Simulation summary

hybrid DFT (HSE06) gives CaCrO4 (I41/amd) a unit cell volume of 329.5 Å³ and a number of formula units Z of 4.

DFT (r2SCAN) gives MgAsO3 (R-3) a conventional cell volume (hexagonal axes, 30 atoms) of 315.5 Å³.

DFT (r2SCAN) gives Co4 Mn1 Se4 (P-42m) a conventional cell volume of 174.6 Å³ and a number of atoms in the cell of 9.

HSE06+D3 gives F1 P1 S3 (Pc) a volume of the unit cell (10 atoms) of 239.9 Å³ and a volume per atom of 23.99 Å³.

r2SCAN+U gives Br6 Cs2 Cu1 Pu1 (C2/m) a volume of the conventional unit cell (Z = 2) of 724.2 Å³.

hybrid DFT (HSE06) gives UPdSb2 (P4/nmm) a volume of the unit cell (8 atoms) of 187.9 Å³.

DFT (LDA) gives As1 Sb1 Se1 Te2 (R3m) a unit-cell volume (hexagonal axes) of 410.8 Å³ and a number of formula units Z of 3.

DFT (r2SCAN) gives FeCoNi2Be6 (P4/mmm) a cell volume V (10 atoms) of 86.40 Å³.

DFT-PBEsol predicts that Al1 As4 B3 (R3m) has a cell volume V (hexagonal axes) of 375.1 Å³ and a number of atoms in the cell of 24.

r2SCAN+rVV10 gives Al1 Ca1 Cl7 Ge1 (P3) a volume of the unit cell (10 atoms) of 309.6 Å³.

hybrid DFT (HSE06) predicts that La1 Ni2 Sc1 Sn2 (P-3m1) has a unit-cell volume of 125.3 Å³ and a number of atoms in the cell of 6.

MACE-MPA-0 (machine-learned potential) predicts that K1 La1 O6 Zr2 (I-42m) has a unit cell volume of 285.2 Å³ and a number of atoms in the cell of 20.

DFT (r2SCAN) gives Al1 In1 P2 (P3m1) a unit-cell volume of 91.90 Å³ and a number of formula units Z of 1.

PET-OMAD-S (machine-learned potential) gives Li2 Na1 Sb1 (Fm-3m) a volume of the conventional unit cell of 310.0 Å³, a number of atoms in the cell of 16 and a volume per atom of 19.37 Å³.

hybrid DFT (HSE06) predicts that TaNiTi2 (P4/mmm) has a volume of the unit cell of 62.03 Å³, a number of atoms in the cell of 4 and a volume per atom of 15.51 Å³.

N12 predicts that silicon dioxide (SiO2) (P6322) has a unit cell volume of 194.4 Å³, a number of atoms in the cell of 12 and a volume per atom of 16.20 Å³.

PET-OMat-S (machine-learned potential) gives As3 In4 Sb1 (P-43m) a cell volume V of 250.7 Å³, a number of formula units Z of 1 and a volume per atom of 31.34 Å³.

MACE-MPA-0 (machine-learned potential) predicts that Sc2InGaO6 (P-6m2) has a cell volume of 124.1 Å³, a number of atoms in the cell of 10 and a volume per atom of 12.41 Å³.

hybrid DFT (HSE06) predicts that Cu2ZnSnS4 (I-42m) has a cell volume V (16 atoms) of 322.5 Å³.

DFT (r2SCAN) predicts that Mg3Au12In (P4/mmm) has a unit cell volume of 281.4 Å³, a number of formula units Z of 1 and a volume per atom of 17.59 Å³.

HISS predicts that calcium iridate (CaIrO3) (P6322) has a cell volume V of 133.7 Å³ and a number of atoms in the cell of 10.

DFT (r2SCAN) predicts that Cu1 Sc1 Si1 (P-62m) has a unit-cell volume of 138.8 Å³ and a number of atoms in the cell of 9.

r2SCAN+rVV10 gives Au2 Cd1 Sm2 (P4/mbm) a volume of the conventional unit cell (10 atoms) of 239.4 Å³.

DFT (r2SCAN) gives La1 Pd4 Zn2 (I4/mmm) a volume of the unit cell of 240.1 Å³, a number of formula units Z of 2 and a volume per atom of 17.15 Å³.